First-principles data

We ran DFT-PBEsol on AlIn5As6 (Cm) and found that its cell volume V is 651.0 Å³ and its number of formula units Z is 2.
We ran r2SCAN+U on tetragonal lithium nickel iron oxide Li3NiFe4O8 (No. 115) and found that its cell volume V is 144.8 Å³, its number of formula units Z is 1 and its volume per atom is 9.050 Å³.
We ran vdW-DF2 on chromium aluminum carbide MAX phase and found that its cell volume V (8 atoms) is 93.76 Å³ and its volume per atom is 11.72 Å³.
We ran DFT (r2SCAN) on Mg2Ni2H5 (P4/mmm) and found that its cell volume V (Z = 1) is 70.65 Å³.